DFT results

| crystal | space group | case | method | remark | result |
|---|---|---|---|---|---|
| HHgCl$_3$ | P-1, No. 2 | under 1.5 GPa | PET-MAD-S 1.6+D3(BJ) (machine-learned potential) | - | wavenumber of the lowest-lying optical phonon at the Brillouin zone centre (negative if imaginary) 25.96 cm⁻¹ |
| Sn$_5$La$_4$Si$_2$ | P2/m, No. 10 | 119Sn Mössbauer spectrum | r²SCAN | - | ⟨δ⟩ relative to CaSnO$_3$ or SnO$_2$ 2.20 mm/s |
| Nd$_2$Li$_2$Si$_3$ | Cmcm, No. 63 | - | r²SCAN | - | B$_0$ 70 GPa |
| Pt$_3$TeSe$_2$ | P-3m1, No. 164 | spin-orbit: if heavy | the Boltzmann equation for a metal (r2SCAN, scaled by Ziman's formula, with PBEsol's spin-orbit correction) | - | phonon-limited resistivity at 77 K from the Ziman formula (r2SCAN, including any spin-orbit correction) 4.45 micro-ohm cm |
| amorphous germanium-tellurium-selenium-sulfur (48 at.% Ge, 21 at.% Te, 23 at.% Se and 8 at.% S) | - | - | r2SCAN+rVV10 | a learned potential made the glass | density 4.941 g cm⁻³; Young's modulus of elasticity 29.334 GPa; average number of nearest neighbors per atom 2.973; average bond distance 2.555 Å; per-atom formation energy -0.060 eV/atom |
| ZrSeHI | - | freestanding sheet, parallel bilayer, Se-on-Zr stacking | vdW-DF-cx | doubtful | IP 2.88 eV |
| AgNaK$_2$O$_2$ | P-4m2, No. 115 | - | GGA-PBEsol | doubtful | static relative permittivity 24.8 |
| VTi$_2$GeSi$_5$ | C2, No. 5 | - | GGA-PBEsol | - | B$_0$ 159 GPa |
| Ni$_5$CoRh$_4$ | C2/m, No. 12 | (100)-oriented surface, 19.1 Å slab | r2SCAN+rVV10 | - | vacuum work function 4.58 eV |
| matlockite (PbClF) | P4/nmm | holes | HSE06 + spin-orbit coupling | - | thermopower at 900 K for a doping level of 1e+18 cm⁻³ 803 uV/K; thermopower at 900 K for a doping level of 1e+19 cm⁻³ 604 uV/K; thermopower at 900 K for a doping level of 1e+20 cm⁻³ 406 uV/K; thermopower at 900 K for a doping level of 1e+21 cm⁻³ 213 uV/K |
| IrW$_4$Ta$_5$ | P4/mmm, No. 123 | - | r²SCAN | - | imaginary part of the interband dielectric function at 3 eV 17; imaginary part of the interband dielectric function at 5 eV 19 |
| SnMgAg$_2$S$_4$ | P-42m, No. 111 | excess electron self-trapped as a small polaron | r²SCAN | no self-trapped carrier was found | polaron stabilization energy 0.00 eV |
| CdMgTe$_2$ | Cm, No. 8 | - | r2SCAN+rVV10 and r2SCAN | signs depend on the cell's orientation | piezoelectric charge coefficient d11 -3.3 pC/N; piezoelectric charge coefficient d12 1.6 pC/N; piezoelectric charge coefficient d13 1.7 pC/N; piezoelectric charge coefficient d15 -3.0 pC/N; piezoelectric charge coefficient d24 5.6 pC/N; piezoelectric charge coefficient d26 2.9 pC/N |
| VInSe$_2$ | Cm, No. 8 | - | r2SCAN+rVV10 | - | heat of formation -0.73 eV/atom |
| Cs11Tl6Cl29 | C2/m | - | r2SCAN+rVV10 | - | heat of formation -1.71 eV/atom |
| GaZr$_5$Sb$_3$ | P6$_3$/mcm, No. 193 | - | the Boltzmann equation for a metal (on r2SCAN's electron-phonon coupling, with PBEsol's spin-orbit correction) | - | electron mean free path λ at 300 K (r2SCAN, with any SOC correction) 7.7 nm; r2SCAN electron-phonon resistivity at 300 K, SOC-corrected where applicable 61.11 micro-ohm cm; r2SCAN resistivity of a square wire of width 8 nm at 300 K, including any spin-orbit correction 89.3 micro-ohm cm; electron momentum relaxation time at 300 K (Drude model) 19.4 fs; ratio of worst-direction to best-direction resistivity in r2SCAN, after any SOC correction 1.22; r2SCAN electron-phonon resistivity at 300 K in the lowest-resistivity direction, including any SOC correction 53.69 micro-ohm cm |
| ZrGeSeTe3 | Cmc21 | sheet, 2 layers | r2SCAN+D3(BJ) | - | cleavage energy 0.38 J/m2 |
| SnAuSb | Pmn2$_1$, No. 31 | - | LDA | doubtful: it includes the strain energy of another functional's geometry | heat of formation -0.16 eV/atom |
| WIn$_2$Ba$_3$O$_9$ | P-3m1, No. 164 | - | r2SCAN shifted to the HSE06 gap | - | long-wavelength index of refraction 2.07; electronic dielectric constant 4.30; index of refraction at 589 nm 2.13; optical anisotropy Δn in the long-wavelength limit 0.005; birefringence Δn at 589 nm 0.004; ν$_d$ 28 |
| RbGe$_2$SiP$_3$ | Pmc2$_1$, No. 26 | - | r2SCAN+rVV10 | - | c-axis hole effective mass 0.59 m_0; hole mass along the a-axis 1.6 m_0; m$_h$* along b 4.1 m_0 |
| polar orthorhombic HfO$_2$ | - | interstitial gold (Au$_{i}$) diffusion, 1- charge state | RPA+ on r2SCAN's orbitals | In r2SCAN a form with the displaced host atom further from the guest, or the host further rearranged, lies up to 0.1 eV below the lowest compact form; this method missed its lab check | ΔE$_m$ ([0 0 1] direction) 1.36 eV |
| LaPtBr | P-3m1 | - | HSE06 | - | calculated bandgap energy 1.53 eV |
| Zn$_2$PN$_3$(100) covered by Al(111) | - | - | r2SCAN+rVV10 | - | shortest interatomic distance across the interface 1.97 Å; dipole-induced potential shift at the interface 0.776 eV |
| GaAl(PO4)2 | C2 | - | r²SCAN | - | rms vibrational amplitude of Ga in the a direction at 298 K 0.100 Å; b-axis RMS displacement of Ga at 298 K 0.101 Å; √⟨u_c²⟩ of Ga at 298 K 0.095 Å; rms vibrational amplitude of Al in the a direction at 298 K 0.098 Å; b-axis RMS displacement of Al at 298 K 0.097 Å; √⟨u_c²⟩ of Al at 298 K 0.099 Å |